{"formula": "rhombohedral Bi2S2Te", "sg": "R3m, #160", "case": "N_{Te} center", "xc": "r2SCAN+rVV10 with HSE06 band edges", "remark": "further charges may be stable", "transition level above valence band (+1/-1) [eV]": 0.06, "transition level below conduction band (+1/-1) [eV]": 1.10}
{"formula": "monoclinic IO5Rb11", "sg": "C2/m, #12", "xc": "r2SCAN+rVV10", "formation energy [eV/atom]": -1.12}
{"formula": "orthorhombic AlBa3P3", "sg": "Cmce, #64", "xc": "r2SCAN with spin–orbit coupling", "remark": "The undoped crystal's own electrons and holes change the coefficient by 10 μV/K or more up to 10¹⁸ per cm³ at 900 K, and the second set's often at heavier doping and lower temperature too. Those values hang on the gap, and on giving electrons and holes the same relaxation time. r2SCAN usually makes a gap too narrow. HSE06 gives these bands a gap of 1.31 eV", "undoped conductivity over relaxation time (600 K) [×10¹⁸ per Ω m s]": 0.00066, "undoped conductivity over relaxation time (900 K) [×10¹⁸ per Ω m s]": 0.024}
{"formula": "orthorhombic Ba4GaO8Ta", "sg": "Cmmm, #65", "xc": "DFT (r2SCAN)", "rms displacement at 298 K (Ta, a) [Å]": 0.059, "rms displacement at 298 K (Ta, b) [Å]": 0.062, "rms displacement at 298 K (Ta, c) [Å]": 0.059, "rms displacement at 298 K (O, a) [Å]": 0.091, "rms displacement at 298 K (O, b) [Å]": 0.084, "rms displacement at 298 K (O, c) [Å]": 0.090}